Calculated properties

With DFT-r2SCAN, we obtain for Sb substituting for Zn in NaZnAsO4 in I-4 (1 in 5) a net spin moment of the cell of 1 μB and a largest spin moment on one atom of 0.232 μB.
Calculations on a neutral Li monovacancy (site 1 of 3) in Li$_5$NbO$_5$ in C2/c (calculated in a cell of 44 atoms) with DFT-PBEsol yield a net spin moment of the cell of 1 μB and a largest spin moment on one atom of 0.192 μB.
With r2SCAN+D3(BJ)-ATM, we obtain for Si substituting for As (site 1 of 2) in Al3PAs2 in P63mc (1 in 16) (remark: doubtful: the moment doesn't fit the electron count, so bands are partly filled on this k-mesh) a net spin moment of the cell of 0.556 μB and a largest spin moment on one atom of 0.133 μB.
With DFT-r2SCAN, we obtain for a neutral Zr monovacancy (site 1 of 2) in ordered Hf$_{0.25}$Zr$_{0.75}$O$_2$ in C222 (calculated in a cell of 36 atoms) a net spin moment of the cell of 4 μB and a largest spin moment on one atom of 0.714 μB.